Simulation summary

K2CdC2O6 (R-3m); r2SCAN; phonon entropy Sph(50 K) 24 J/(mol K); phonon entropy Sph(100 K) 82 J/(mol K); phonon entropy Sph(200 K) 178 J/(mol K); phonon entropy Sph(298 K) 249 J/(mol K); phonon entropy Sph(600 K) 397 J/(mol K); phonon entropy Sph(1000 K) 522 J/(mol K)
Li2K2SeS (Imma); PBEsol; average high-frequency dielectric constant 3.936; direction-averaged CLTE at room temperature 27.67 ppm/K; heat-capacity-weighted average of the mode Grüneisen parameters at room temperature 1.358; heat capacity at room temperature under constant pressure 141.78 J/(mol K); S_298.15 189.54 J/(mol K); polarization-averaged long-wavelength refractive index 1.984
Mg8RhAg2 (C2/m); r2SCAN; distance to the convex hull 40 meV atom⁻¹; cohesive energy (E_coh) 2.45 eV atom⁻¹; electronic DOS g(EF) 0.33 per eV per atom; γ_bare 8.6 mJ/(mol K²); density 4.00 g/cc
Co5W (Cmmm); PBEsol+DMFT; linear specific heat coefficient γ 34.650 mJ/(mol K²)
TiRhPdSn (I-4m2); r2SCAN; distance to the convex hull 46 meV atom⁻¹; cohesive energy (E_coh) 5.03 eV atom⁻¹; electronic DOS g(EF) 0.28 per eV per atom; γ_bare 2.64 mJ/(mol K²); density 9.77 g/cc; SOC-corrected formation energy -0.658 eV atom⁻¹
ZnRh3Ca2As4 (P-4m2); r2SCAN; distance to the convex hull 128 meV atom⁻¹; cohesive energy (E_coh) 4.09 eV atom⁻¹; electronic DOS g(EF) 0.51 per eV per atom; γ_bare 11.9 mJ/(mol K²); density 6.83 g/cc
AuAg2Pd3O6 (P2/m); PBEsol+DMFT; linear specific heat coefficient γ 18.82 mJ/(mol K²)
Zn2CuSr8 (P-1); r2SCAN; distance to the convex hull 72 meV atom⁻¹; cohesive energy (E_coh) 1.94 eV atom⁻¹; electronic DOS g(EF) 0.81 per eV per atom; γ_bare 20.9 mJ/(mol K²); density 3.04 g/cc
TiTa2W8 (C2/m); r2SCAN; distance to the convex hull 32 meV atom⁻¹; cohesive energy (E_coh) 7.74 eV atom⁻¹; electronic DOS g(EF) 0.49 per eV per atom; γ_bare 12.8 mJ/(mol K²); density 17.54 g/cc; SOC-corrected formation energy -0.066 eV atom⁻¹
PtRhTi (P63/mmc); PBEsol+DMFT; linear specific heat coefficient γ 5.073 mJ/(mol K²)
Fe (Fm-3m); PBEsol (remark: doubtful); direction-averaged CLTE at room temperature 8.939 ppm/K; heat-capacity-weighted average of the mode Grüneisen parameters at room temperature 2.147; heat capacity at room temperature under constant pressure 24.20 J/(mol K); S_298.15 26.00 J/(mol K); vs lab value: Fe (Im-3m): linear thermal expansion coefficient 11.7 10⁻⁶/K (ingot iron), standard entropy 27.2 J/(mol K) (from free-energy function at 298.15 K); Fe (bcc, Im-3m): Grüneisen parameter 1.6, heat capacity 25.7 J/(mol K) (293 K)
MgBaO2 (Cmcm); r2SCAN; heat capacity at constant volume (50 K) 17.6 J/(mol K); heat capacity at constant volume (100 K) 40.0 J/(mol K); heat capacity at constant volume (200 K) 69.2 J/(mol K); heat capacity at constant volume (298 K) 82.4 J/(mol K); heat capacity at constant volume (600 K) 94.8 J/(mol K); heat capacity at constant volume (1000 K) 98.0 J/(mol K)